Computed values

Task: estimate the r2SCAN+rVV10 result for Ca3Ac2UAs6 [C2/m].
Answer: Ac 6d orbital occupancy per atom 2.0, Ac 5f orbital occupancy per atom 0.4, occupied Ac 5f band center relative to the valence band maximum -2.43 eV, U 6d orbital occupancy per atom 2.9, U 5f orbital occupancy per atom 2.7 and occupied U 5f band center relative to the valence band maximum -0.69 eV

Task: estimate the r2SCAN+U+rVV10 result for MnTiF6·6H2O [R-3].
Answer: closest O–H contact distance 0.97 Å, closest H–F contact distance 1.75 Å, closest Ti–F contact distance 1.87 Å and closest Mn–O contact distance 2.17 Å

Q: What does r²SCAN give for Nb6PdSn [Cmmm]?
A: The N(E_F) with SOC is 0.87 per eV per atom.

Q: What does r²SCAN give for CaMnCoSi2 [I-4m2] (remark: metallic, and in good metals electrons carry most of the heat)?
A: The Pugh ratio (K/G) is 1.25, the longitudinal elastic wave velocity (v_l) is 6.41 km s⁻¹, the v_t is 3.99 km s⁻¹, the mean sound velocity v_m is 4.40 km s⁻¹, the Debye temperature is 522 K and the κ_min is 1.3 W m⁻¹ K⁻¹.

Q: What does HSE give for a random alloy of Ca2Ru1.5Sb0.5O7 [Fd-3m]?
A: The calculated band gap is 0.88 eV.

Q: What does r²SCAN give for the (100) surface of ThCo2Sn2 [P4/nmm] (ending in ThCo2Sn2 over ThCo2Sn2)?
A: The E_vac − E_F is 4.18 eV.

Q: What does GGA-PBEsol give for Ti6Al2InN3 [C2/m]?
A: The formation enthalpy is -1.21 eV/atom.

Task: estimate the r²SCAN result for KAg2F3 [Cmc21].
Answer: average QTAIM charge of K 0.88 e, average QTAIM charge of Ag 0.71 e and average QTAIM charge of F -0.77 e

Task: estimate the r²SCAN result for a self-trapped hole in zinc-blende AlP [F-43m] (remark: no self-trapped carrier was found).
Answer: trapping energy E_trap 0.00 eV

Task: estimate the r2SCAN with HSE06 band edges result for a B monovacancy (V_B) in calcite-type ScBO3 (growth conditions giving the lowest defect formation energy).
Answer: formation energy at the VBM for charge state +2 0.94 eV, formation energy at the VBM for charge state +1 2.39 eV, formation energy at the VBM for charge state 0 5.06 eV, formation energy at the VBM for charge state -1 7.40 eV, formation energy at the VBM for charge state -2 9.71 eV and formation energy at the VBM for charge state -3 12.45 eV

Task: estimate the r²SCAN result for Er2Cu(SO4)2(TeO3)2 [P-1] (at 300 kelvin).
Answer: single-grain lattice thermal conductivity κ_l (a axis, 100 nm grain) 2.2 W m⁻¹ K⁻¹, lattice thermal conductivity along the b axis within a single 100 nm grain 1.5 W m⁻¹ K⁻¹ and lattice thermal conductivity along the c axis within a single 100 nm grain 1.5 W m⁻¹ K⁻¹

Task: estimate the r²SCAN result for Ta5C3P2 [R-3m] (+3% uniaxial strain along [0001]).
Answer: volume per atom 13.0 Å3/atom

Q: What does r2SCAN+rVV10 give for Cs2NbBr5Cl [I4mm]?
A: The Cs 5p orbital occupancy per atom is 6.0, the occupied Cs 5p band center relative to the valence band maximum is -8.08 eV, the Nb 4d orbital occupancy per atom is 3.6, the Br 4p orbital occupancy per atom is 5.4, the occupied Br 4p band center relative to the valence band maximum is -2.97 eV and the Cl 3p orbital occupancy per atom is 5.4.

Q: What does r2SCAN+U give for FeGeO3 [C2/c]?
A: The hydrostatic pressure coefficient of the energy gap is -25.0 meV/GPa, the calculated band gap volume deformation potential is 2.38 eV, the calculated derivative of the smallest direct gap with respect to ln V is 2.32 eV, the d(log moment)/d(log volume) is 0.01 and the bulk modulus is 95.2 GPa.
In experiments on FeGeO3 (phase not stated), the bulk modulus is 90 GPa.

Task: estimate the r2SCAN+rVV10 result for C14H18O3 [P1].
Answer: bulk modulus B 11 GPa

Q: What does r2SCAN+U give for Tl3CaCu2F9 [C2]?
A: The Cu quadrupolar coupling magnitude is 128 MHz and the highest NQR transition frequency for Cu is 65.8 MHz.

Task: estimate the r²SCAN result for CrRh8 [I4/mmm].
Answer: reflection dip wavelength λ_dip 480 nm and reflectance R(λ_dip) 73 %

Q: What does r2SCAN + spin-orbit coupling give for valence-band holes in Sr(OH)2·H2O [Pmc21]?
A: The Seebeck coefficient at 300 K and a carrier concentration of 1e+18 cm⁻³ is 686 uV/K, the Seebeck coefficient at 300 K and a carrier concentration of 1e+19 cm⁻³ is 488 uV/K, the Seebeck coefficient at 300 K and a carrier concentration of 1e+20 cm⁻³ is 292 uV/K and the Seebeck coefficient at 300 K and a carrier concentration of 1e+21 cm⁻³ is 118 uV/K.

Task: estimate the r²SCAN result for half-Heusler TaPtGa (at 600 kelvin).
Answer: lattice thermal conductivity (k_L) 14 W m⁻¹ K⁻¹, phonon thermal conductivity of the isotopically pure crystal 14 W m⁻¹ K⁻¹, phonon thermal conductivity for a grain size of 100 nm 8.7 W m⁻¹ K⁻¹, phonon thermal diffusivity D_ph 6.2 mm²/s, volumetric heat capacity at constant volume 2.25 MJ/(m³ K) and anharmonic phonon linewidth as a percentage of phonon frequency (weighted by heat capacity) 0.63

Task: estimate the GGA-PBEsol result for a Cd-on-Ga substitution (Cd_Ga) (site 3 of 4) in Ga8PAs7 [P2] (1 of 16 replaced) (remark: doubtful).
Answer: ΔE_sub 1.08 eV

Task: estimate the r²SCAN result for TaNiPtZn [F-43m].
Answer: interband ε_2 at 3 eV 16 and interband ε_2 at 5 eV 7.7

Task: estimate the r²SCAN result for Nd(IO3)3 [P21/c].
Answer: elastic constant C11 101 GPa, elastic constant C12 21.5 GPa, elastic constant C13 19.1 GPa, elastic constant C22 51.9 GPa, elastic constant C23 22.0 GPa and elastic constant C33 65.0 GPa

Task: estimate the r2SCAN + spin-orbit coupling result for electrons in Al4Sb3As [P-43m].
Answer: Seebeck coefficient at 900 K and a carrier concentration of 1e+18 cm⁻³ -523 uV/K, Seebeck coefficient at 900 K and a carrier concentration of 1e+19 cm⁻³ -340 uV/K, Seebeck coefficient at 900 K and a carrier concentration of 1e+20 cm⁻³ -200 uV/K and Seebeck coefficient at 900 K and a carrier concentration of 1e+21 cm⁻³ -106 uV/K

Task: estimate the r²SCAN result for CsAlF4·2H2O [C2/c] (at 300 kelvin).
Answer: third-order anharmonic force in classically sampled thermal configurations as a percent of the harmonic force 20

Task: estimate the rev-vdW-DF2 result for Sn4SeS3Te4 [Cm] (shear strain of +3.6% between the [010] and [100] directions).
Answer: mean density of states in a window of roughly ±0.4 eV centred on E_F 0.353 states/eV per atom, strain energy 1.019 meV per atom and τ 0.322 GPa

Q: What does HSE give for Y4SnTe4 [C2/m]?
A: The formation enthalpy is -1.53 eV/atom.

Task: estimate the r²SCAN result for Sc2TiGaN [P4/mmm].
Answer: product of resistivity and electron mean free path along the least favourable axis 24.7 ×10⁻¹⁶ Ω m²

Q: What does r2SCAN+rVV10 give for Fr3PtH5 [P4/mbm]?
A: The effective mass of conduction electrons within the a–b plane is 0.83 m_e and the m_e* along c is 0.63 m_e.

Q: What does PET-MAD-S 1.6 (machine-learned potential) give for Lu2CS [P63/mmc]?
A: The volume per atom is 17.4 Å3/atom.

Q: What does r²SCAN give for MgPd2Ga8 [C2/m]?
A: The Pd quadrupolar coupling magnitude is 21.5 MHz and the highest NQR transition frequency for Pd is 6.30 MHz.

Q: What does r2SCAN+rVV10 with HSE06 band edges give for Fe on Mg's site in Sr2MgBiSb [Cmc21]?
A: The zero-phonon transition energy for electron capture by the q = +1 defect is 0.93 eV, the relaxation energy for electron capture in charge state +1 is 0.23 eV, the average phonon energy for electron capture in charge state +1 is 16 meV, the lower-bound Huang-Rhys factor for capture of an electron by the defect with charge +1 is 14.7, the classical activation energy for non-radiative electron capture by a centre of charge +1 is 0.52 eV and the emission peak energy for radiative electron capture in charge state +1 is 0.70 eV.

Q: What does r²SCAN give for Ag4SiO4 [P42/n] (at 300 kelvin)?
A: The third-order anharmonic force in classically sampled thermal configurations as a percent of the harmonic force is 19, the four-phonon percentage of the total scattering rate of heat-carrying phonons is 24 and the percentage contribution of tunneling to thermal conductivity is 28.